DFT results

BaRhSn2Ge (I4mm, no. 107)
functional: DFT-r2SCAN
principal EFG component Vzz at the Sn site: 24.4 ×10²¹ V/m²
tin electric field gradient (EFG) asymmetry parameter: 0.06
principal EFG component Vzz at the Ge site: -8.03 ×10²¹ V/m²
germanium electric field gradient (EFG) asymmetry parameter: 0.00
absolute value of the nuclear quadrupole coupling constant of germanium: 38.0 MHz
highest ν_NQR(Ge): 6.34 MHz

KV10S16 (P2/c, no. 13)
functional: DFT-r2SCAN
principal EFG component Vzz at the K site: -0.49 ×10²¹ V/m²
potassium electric field gradient (EFG) asymmetry parameter: 0.29
absolute value of the nuclear quadrupole coupling constant of potassium: 0.707 MHz
highest ν_NQR(K): 0.359 MHz